DFT results

r2SCAN+rVV10 and r2SCAN run on Sr₂GeSe₂S₂ in Ama2 finished: dimensionless Fröhlich coupling strength for electrons = 1.78, electron polaron binding energy Ep = 44 meV, electron polaron mass = 0.72 m_e, average LO phonon energy = 24 meV
r2SCAN+rVV10 run on YBiTe in I4/mmm finished: mean atomic volume = 29.6 A^3/atom
HSE06 run on Al₀.₃₇₈In₀.₆₂₂As in F4̄3m, random substitutional alloy finished: calculated SOC-corrected band gap = 1.17 eV, calculated band-gap bowing = 0.43 eV
r2SCAN+rVV10 run on GaPSe₄ in P2₁/c finished: mean atomic volume = 26.4 A^3/atom
r2SCAN run on TiGeO₄ in I4̄, -0.75% (001) biaxial strain finished: electron effective mass m* = 1.88 m_e
r2SCAN+rVV10 run on C₁₃H₈Br₂O in Ccc2 finished: effective mass of holes in the b direction = 5.0 m_e, a-axis hole mass mh,a = 31 m_e, hole effective mass along the c axis = 39 m_e
r2SCAN+U run on CaNpTiO₆ in P3̄1c finished: volume magnetization μ0M = 0.095 T
r2SCAN+rVV10 run on orthorhombic Ag₂SeO₄ (011) with a tetragonal Sn (100) overlayer finished: shortest interfacial contact distance = 2.34 Å, interface dipole potential = -1.05 eV
r2SCAN run on Mg₂CdS₃ in Fdd2 finished: Fröhlich coupling constant αh = 2.1, Frohlich parameter (electron) = 0.86
SOGGA run on MnPt7Si2 in I4/mmm, -3% uniaxial strain along [001] finished: density of states within about 0.2 eV of the Fermi energy = 0.431 states/eV per atom, spin polarization around the Fermi energy = 9.89 %, maximum local spin moment = 3.745 μB
r2SCAN run on CaRuCoSi₂(100) in I4̄m2, 10.0 Å thick layer finished: mean nearest-neighbor separation = 2.440 Å, film thickness (nucleus to nucleus) = 8.196 Å, minimum nearest-neighbour distance = 2.240 Å
r2SCAN+rVV10 with HSE06 band edges run on rhombohedral RbSmS₂ (101̄1) grown on tetragonal CuInS₂ (110) (remark: 4f levels left out) finished: valence band step from CuInS₂ to RbSmS₂ = -0.657 eV, conduction band step from CuInS₂ to RbSmS₂ = 1.24 eV
r2SCAN with spin–orbit coupling run on Sr₂CuZn₂P₃ in P6₃/mmc (remark: The undoped crystal's own electrons and holes change the coefficient by 10 μV/K or more up to 10¹⁹ per cm³ at 600 K and up to 10²⁰ at 900 K, and the second set's often at heavier doping and lower temperature too. Those values hang on the gap, and on giving electrons and holes the same relaxation time. r2SCAN usually makes a gap too narrow. HSE06 gives these bands a gap of 0.81 eV) finished: ni(300 K) = 2.6e+16 per cm³, ni(600 K) = 2.5e+18 per cm³, ni(900 K) = 1.6e+19 per cm³
HSE06 run on Pb₂ZrO₂Se₂ in I4/mmm finished: electron effective mass m* = 0.30 m_e
r2SCAN+rVV10 shifted to the HSE06 gap run on TlGeF₃ in P2₁/m finished: photon energy hν at the 1 per micron onset of direct absorption = 4.39 eV, calculated optical absorption onset relative to Eg = 0.37 eV, photon energy hν at the 10 per micron onset of direct absorption = 4.41 eV, direct absorption coefficient at 589 nm = 0.00 per μm, ideal PCE at 0.5 μm absorber thickness (direct transitions only) = 0.0 %
r2SCAN shifted to the HSE06 gap run on NaScMo2O8 in P-3m1 finished: photon energy hν at the 1 per micron onset of direct absorption = 5.36 eV, calculated optical absorption onset relative to Eg = 0.16 eV, photon energy hν at the 10 per micron onset of direct absorption = 5.46 eV, direct absorption coefficient at 589 nm = 0.00 per μm, ideal PCE at 0.5 μm absorber thickness (direct transitions only) = 0.0 %
r2SCAN run on V2NiIr9 in P4/mmm finished: DOS(EF) (with SOC) = 0.91 per eV per atom, E_coh (SOC) = 6.29 eV per atom
r2SCAN run on ZrNb₆Sn₆ in P6/mmm finished: number of electrons in occupied 4d states per Zr atom = 3.0, centroid of the occupied Zr 4d PDOS (EF = 0) = -1.90 eV, number of electrons in occupied 4d states per Nb atom = 4.3, centroid of the occupied Nb 4d PDOS (EF = 0) = -2.34 eV, number of electrons in occupied 5s states per Sn atom = 1.3, centroid of the occupied Sn 5s PDOS (EF = 0) = -7.96 eV
r2SCAN run on HoCuPb in P63/mmc finished: ε″ (interband, 3 eV) = 13, ε″ (interband, 5 eV) = 9.4
r2SCAN run on LaSc₅Zn₄ in P4/mmm, one lanthanum and one scandium atom with their lattice sites swapped, charge: 0 finished: formation energy of a pair of neighbouring anti-site defects = 0.09 eV
r2SCAN run on SrCaAl₂Si₂N₆ in P1 finished: energy separation ΔE to the next valence band = 0.66 eV
r2SCAN run on MgZn2-type CeOs₂ finished: DOS(EF) (with SOC) = 1.06 per eV per atom
r2SCAN run on Y3Cu4Si4 in Immm, (114) surface finished: surface energy γ = 1.51 J/m^2
r2SCAN run on NbWMo₁₄ in P4/mmm finished: enthalpy of formation = -0.03 eV per atom
r2SCAN+rVV10 run on tetragonal ZnSnAs₂ (100) with a tetragonal Pt₂Si (100) overlayer finished: shortest interfacial contact distance = 2.39 Å, interface dipole potential = 0.88 eV
r2SCAN with spin–orbit coupling run on Pt9Cu3B5 in P-62m, holes (remark: The undoped crystal's own electrons and holes change the coefficient by 10 μV/K or more up to 10²¹ per cm³ at 300 K, up to 10²¹ at 600 K and up to 10²¹ at 900 K, and the second set's often at heavier doping and lower temperature too. Those values, of which some even have their sign reversed, hang on the overlap, and on giving electrons and holes the same relaxation time. r2SCAN can close a real gap. HSE06 gives these bands no gap) finished: thermopower S with 1e+18 carriers/cm³ at 600 K = -21 uV/K, thermopower S with 1e+19 carriers/cm³ at 600 K = -21 uV/K, thermopower S with 1e+20 carriers/cm³ at 600 K = -21 uV/K, thermopower S with 1e+21 carriers/cm³ at 600 K = -19 uV/K
r2SCAN with spin–orbit coupling run on Li3BN2 in P21/c, holes finished: thermopower S with 1e+18 carriers/cm³ at 600 K = 730 uV/K, thermopower S with 1e+19 carriers/cm³ at 600 K = 531 uV/K, thermopower S with 1e+20 carriers/cm³ at 600 K = 334 uV/K, thermopower S with 1e+21 carriers/cm³ at 600 K = 151 uV/K
r2SCAN run on dimolybdenum nitride in P6₃/mmc finished: average Bader charge of Mo = 0.70 e, average Bader charge of N = -1.41 e
r2SCAN+rVV10 run on SrPb2As2 in R-3m finished: enthalpy of formation = -0.68 eV per atom
r2SCAN run on Nb₄C₂BiAs in P6̄m2 finished: abs. cross section per particle volume (small sphere in water, 400–700 nm) = 14 μm²/μm³, abs. cross section per particle volume (small sphere in water, 700–1350 nm) = 4.2 μm²/μm³
MACE-MPA-0 (machine-learned potential) run on Y₄CuAg₃Se₈ in P3m1 finished: stiffness matrix element C44 = 9.71 GPa, Γ-point frequency of the computational cell's topmost phonon branch = 206.2 cm^-1, mixing enthalpy with respect to P3m1 YCuSe₂ and P3m1 YAgSe₂ = 7.692 meV atom⁻¹, VRH Poisson's ratio = 0.361, vL (polycrystal) = 3.701 km/s, polycrystalline transverse sound velocity = 1.726 km/s
r2SCAN run on VPd₂Au₅ in Pbam finished: DOS(EF) (with SOC) = 0.35 per eV per atom